## Rh(100) grown on TlAlF4(001)
r²SCAN+rVV10 results
remark: this method failed a lab check: work of separation
work of separation per unit area: 0.76 J/m^2

## ScNiSi2 (scandium nickel silicide) (Immm, #71)
r2SCAN results
absorption cross section per unit volume of a small sphere in water from 400 to 700 nm: 12 μm²/μm³
absorption cross section per unit volume of a small sphere in water from 700 to 1350 nm: 5.5 μm²/μm³

## TlPdPaSe3 (thallium palladium protactinium selenide) (Cmcm, #63)
r²SCAN+rVV10 results
EFG tensor eigenvalue Vzz for Tl: -6.23 ×10²¹ V/m²
Tl quadrupolar asymmetry parameter ηQ: 0.37

## Sc-Mg-Ru compound Sc2Mg2Ru (I4/mmm, #139)
r2SCAN results
bulk modulus: 65 GPa

## PS2 (P2_1, #4)
r²SCAN+rVV10 results
me* along b: 0.46 m0
me* (5° from [101]): 1.6 m0
me* (8° from [10−1]): 3.6 m0

## Rb2HfBr4Cl2 (C2/m, #12)
r²SCAN+rVV10 results
ρ_calc: 4.36 g/cm³

## FeGa2(PO4)3 (C2, #5), at 300 K
r²SCAN+U results
median speed of heat-carrying phonons: 2.6 km s⁻¹

## Cs2Co3S4 (cesium cobalt sulfide) (Ibam, #72)
r2SCAN results
Curie–Weiss temperature: -691 K